Simulation summary

According to r²SCAN, hcp Ca (initially HCP) has a resistivity from phonons at 300 K (in the basal plane) of 9.188 μΩ cm, a resistivity from phonons at 300 K (along c) of 7.287 μΩ cm, an electron-phonon coupling constant λ of 0.140 and an electrons' mean free path at 300 K of 25.45 nm. Experimentally, Ca (Fm-3m) has a resistivity of 3.42 μΩ cm (298 K). Experimentally, Ca (fcc, Fm-3m) has a resistivity of 3.6 μΩ cm (295 K).

According to PET-OMAD-S (machine-learned potential), Al3NP2 in P3m1 has a bulk modulus of 99 GPa.

According to r²SCAN+U, CoBaSi2O6 in C2/c (remark: the magnetic order is undecided) has a largest atomic moment of 2.54 μB, a magnetisation of 0.00 T and a lead of parallel spins over the best other order of 0.0 meV per magnetic atom.

At the r²SCAN level, CuNi2Si in Fm-3m shows an energy of formation of -0.33 eV per atom.

At the r²SCAN level, Be18Al2SiC11 in P3m1 shows a volume of 7.5 Å³ per atom.

At the r²SCAN+rVV10 level, SnLa2 in I4/mcm shows a largest atomic moment of 0.27 μB, a magnetisation of 0.00 T, a size of the spin polarisation at Fermi level of 0.0 % and a lead of parallel spins over the best other order of -6 meV per magnetic atom.

According to HSE06, InNaSi2O6 clinopyroxene has an electronic permittivity of 2.78, a lowest optical vibration at Γ of 91 cm⁻¹ and a highest vibration at Γ, with the longitudinal shift of 1159 cm⁻¹.

According to PET-OMAD-S (machine-learned potential), Pd3Lu in Pm-3m has a shear modulus (Hill average) of 72.45 GPa, a Young's modulus (Hill average) of 187.8 GPa, an elastic constant C11 of 209.9 GPa, an elastic constant C12 of 124.8 GPa, an elastic constant C44 of 103.4 GPa and a Poisson's ratio (Hill average) of 0.296.